Task: estimate the r²SCAN result for W (space group Cccm).
Answer: cell volume (12 atoms) 195.9 Å³ and volume per atom 16.32 Å³

Q: What does r²SCAN give for CsNiCl3 (cesium nickel trichloride) (space group P63/mmc)?
A: The cell volume is 268.8 Å³ and the number of atoms in the cell is 10.

Task: estimate the PBEsol result for In4SeS (space group Pm).
Answer: cell volume 149.6 Å³, number of atoms in the cell 6 and volume per atom 24.93 Å³

Q: What does r²SCAN give for MnRh2Ge4 (space group P4/mmm)?
A: The cell volume is 103.7 Å³ and the number of atoms in the cell is 7.

Q: What does PBE give for DyPd2Si (space group Pnma)?
A: The cell volume (16 atoms) is 283.8 Å³ and the volume per atom is 17.74 Å³.

Q: What does HSE06+D3 give for LaCI (space group C2/m)?
A: The cell volume is 321.4 Å³, the number of formula units Z is 4 and the volume per atom is 26.78 Å³.

Task: estimate the r2SCAN+U result for MnVO3 (space group Cc).
Answer: cell volume 207.6 Å³ and number of formula units Z 4

Task: estimate the SevenNet-0 (machine-learned potential) result for Y3Au4 (space group R-3).
Answer: cell volume (hexagonal axes) 961.4 Å³ and number of formula units Z 6

Task: estimate the SevenNet-0 (machine-learned potential) result for MgCd4O5 (space group I4/mmm).
Answer: cell volume 260.0 Å³ and number of formula units Z 2

Task: estimate the mBEEF result for Ca3ZnO4 (space group Pm).
Answer: cell volume (8 atoms) 126.1 Å³

Q: What does AM05 give for BaSr2CaSe4 (space group P2/m)?
A: The cell volume is 244.4 Å³ and the number of formula units Z is 1.

Q: What does SOGGA give for TaAg2 (space group Cmcm)?
A: The cell volume is 199.5 Å³ and the number of atoms in the cell is 12.

Q: What does HSE06 give for URhGa5 (space group P4/mmm)?
A: The cell volume is 124.3 Å³, the number of formula units Z is 1 and the volume per atom is 17.76 Å³.

Task: estimate the r²SCAN result for GeSi3 (space group Pmn21).
Answer: cell volume 165.5 Å³ and number of formula units Z 2

Task: estimate the r²SCAN result for Sr2MoO5 (space group Pnma).
Answer: cell volume (32 atoms) 484.5 Å³

Task: estimate the optB88-vdW result for AlBN2 (space group R3m).
Answer: cell volume (hexagonal axes, Z = 3) 99.91 Å³ and volume per atom 8.326 Å³

Q: What does vdW-DF-cx give for Mg2AuAl3 (space group R-3m)?
A: The cell volume (hexagonal axes) is 330.7 Å³ and the number of formula units Z is 3.

Q: What does PBEsol give for Cu5AgO2 (space group Cm)?
A: The cell volume (Z = 2) is 185.9 Å³.

Q: What does mBEEF give for BeInAlS4 (space group I-4)?
A: The cell volume is 297.0 Å³, the number of formula units Z is 2 and the volume per atom is 21.21 Å³.

Task: estimate the r2SCAN+U result for Al3CrO6 (space group P21/m).
Answer: cell volume 194.4 Å³ and number of formula units Z 2

Q: What does r2SCAN+rVV10 give for InSb2S4Cl (space group C2/m)?
A: The cell volume is 778.6 Å³ and the number of formula units Z is 4.

Q: What does PBEsol give for KPbSb (space group P4/nmm)?
A: The cell volume is 227.0 Å³ and the number of formula units Z is 2.

Task: estimate the PBEsol result for SiC (space group C2/m).
Answer: cell volume 345.3 Å³, number of formula units Z 16 and volume per atom 10.79 Å³

Q: What does CHGNet 0.3.0 (machine-learned potential) give for Zn2SSe (space group R3m)?
A: The cell volume (hexagonal axes, 12 atoms) is 262.1 Å³ and the volume per atom is 21.84 Å³.

Task: estimate the SevenNet-l3i5 (machine-learned potential) result for NdNi4Si (space group Cmmm).
Answer: cell volume (12 atoms) 170.0 Å³

Q: What does HSE06 give for RuPt4Pd (space group P4/mmm) (remark: doubtful: the cells may be in different spin or electronic states, so their differences needn't come from the stated change)?
A: The cell volume (Z = 1) is 88.42 Å³.

Q: What does r²SCAN give for Ca2TiNbO6 (space group P21/c)?
A: The cell volume is 234.2 Å³ and the number of formula units Z is 2.

Q: What does rVV10 give for 1T-platinum(IV) sulfide (space group P-3m1)?
A: The cell volume (3 atoms) is 56.87 Å³ and the volume per atom is 18.96 Å³.

Q: What does r²SCAN give for LuPb3 (space group Pm-3m)?
A: The cell volume is 112.4 Å³ and the number of atoms in the cell is 4.

Task: estimate the r²SCAN result for Mn2NTe (space group P4/nmm).
Answer: cell volume (Z = 4) 300.0 Å³

Task: estimate the PET-OMat-S (machine-learned potential) result for RbMnBr3 (rubidium manganese bromide) (space group P63/mmc).
Answer: cell volume (10 atoms) 332.5 Å³

Task: estimate the vdW-DF-C09 result for L12 ScAl3 (space group Pm-3m).
Answer: cell volume (4 atoms) 68.78 Å³